1. Bi₃Pd₄Sr₂ (Cmce, No. 64): r²SCAN bulk resistivity times mean free path along the axis where the product is largest 30.8 ×10⁻¹⁶ Ω m²
2. In₂HgY (P4/mmm, No. 123): r²SCAN bulk resistivity times mean free path along the axis where the product is largest 15.7 ×10⁻¹⁶ Ω m²
3. Ti4Ta2Ge5 (Ibam): r²SCAN bulk resistivity times mean free path along the axis where the product is largest 57.1 ×10⁻¹⁶ Ω m²
4. Pd₄LaAs₂ (P4₂/mnm, No. 136): r²SCAN bulk resistivity times mean free path along the axis where the product is largest 22.3 ×10⁻¹⁶ Ω m²
5. Al₂Au₁₃ (P1̄, No. 2): r²SCAN bulk resistivity times mean free path along the axis where the product is largest 13.4 ×10⁻¹⁶ Ω m²
6. Pd₇As₂Se₂ (C2/m, No. 12): r²SCAN bulk resistivity times mean free path along the axis where the product is largest 26.5 ×10⁻¹⁶ Ω m²
7. WSc₂C₂ (C2/c, No. 15): r²SCAN bulk resistivity times mean free path along the axis where the product is largest 23.8 ×10⁻¹⁶ Ω m²
8. TiCu2Zn3 (P63/mmc): r²SCAN bulk resistivity times mean free path along the axis where the product is largest 15.9 ×10⁻¹⁶ Ω m²
9. Co₂La₂Ge₂N (C2/m, No. 12): r²SCAN bulk resistivity times mean free path along the axis where the product is largest 58.4 ×10⁻¹⁶ Ω m², charge-current spin polarization Pj 42 %
10. La2Ag3Al5 (P-4m2): r²SCAN bulk resistivity times mean free path along the axis where the product is largest 26.1 ×10⁻¹⁶ Ω m²
11. PtNi₈Ge₂ (Immm, No. 71): r²SCAN bulk resistivity times mean free path along the axis where the product is largest 18.1 ×10⁻¹⁶ Ω m², charge-current spin polarization Pj 18 %
12. AgCu₄ (Pmmn, No. 59): r²SCAN bulk resistivity times mean free path along the axis where the product is largest 8.97 ×10⁻¹⁶ Ω m²
13. Y4AgTe3 (Cmmm): r2SCAN+rVV10 bulk resistivity times mean free path along the axis where the product is largest 28.7 ×10⁻¹⁶ Ω m²
14. Pt₂PdSc₃ (P4/mmm, No. 123): r²SCAN bulk resistivity times mean free path along the axis where the product is largest 8.42 ×10⁻¹⁶ Ω m²
15. Ir₃Nb₁₂Ta (Pmmm, No. 47): r²SCAN bulk resistivity times mean free path along the axis where the product is largest 24.5 ×10⁻¹⁶ Ω m²
16. ZrPd9Cu2 (P4/mmm): r²SCAN bulk resistivity times mean free path along the axis where the product is largest 13.7 ×10⁻¹⁶ Ω m²